formula	space group	theory	result
Rb3Ce3CdS8	R-3m	r2SCAN+rVV10	distance to the convex hull 59 meV/atom; atomisation energy per atom 4.54 eV atom⁻¹; DOS at EF 0.92 per eV per atom; band value of the electronic specific heat coefficient 32.7 mJ/(mol K²); crystallographic density Dx 3.94 g/cm3
Y3Fe4B4C3	I4/mmm	DFT-r2SCAN	distance to the convex hull 59 meV/atom; atomisation energy per atom 6.01 eV atom⁻¹; DOS at EF 0.29 per eV per atom; band value of the electronic specific heat coefficient 9.7 mJ/(mol K²); crystallographic density Dx 5.62 g/cm3
Sc5Zr4	I4/mmm	DFT-r2SCAN	distance to the convex hull 79 meV/atom; atomisation energy per atom 4.70 eV atom⁻¹; DOS at EF 1.27 per eV per atom; band value of the electronic specific heat coefficient 27.00 mJ/(mol K²); crystallographic density Dx 4.49 g/cm3
Cu3 Ni8	C2/m, monoclinic	PBEsol+DMFT	electronic specific-heat coefficient γ 146.3 mJ/(mol K²)